DFT (PBEsol) predicts that 3R-CaSi2 [R-3m] (-1.2% uniaxial strain along [11-20]) has a N(E) within ~0.2 eV of EF of 0.248 states/eV per atom, a mean Fermi speed of 4.101 10⁵ m/s, a directionally averaged bare plasma frequency of 2.458 eV, a product of resistivity and electron mean free path, averaged over directions of 39.22 10⁻¹⁶ Ω m², a strain energy of 1.131 meV/atom and a uniaxial stress (tension positive) of -1.441 GPa.
DFT (LDA) gives NaIn2 [Fd-3m] a N(E) within ~0.2 eV of EF of 0.462 states/eV per atom.
DFT (PBEsol) predicts that a (001)-oriented rock-salt zirconium mononitride surface (15.9 Å slab) has a N(E) within ~0.2 eV of EF of 0.327 states/eV per atom.
DFT (PBEsol) predicts that Pt2Si [I4/mmm] (at 7.5 GPa) has a N(E) within ~0.2 eV of EF of 0.249 states/eV per atom, a mean Fermi speed of 10.36 10⁵ m/s, a VRH shear modulus G of 75.01 GPa, a VRH Young's modulus of 205.8 GPa, a single-crystal elastic constant C11 of 358.7 GPa and a single-crystal elastic constant C12 of 251.0 GPa.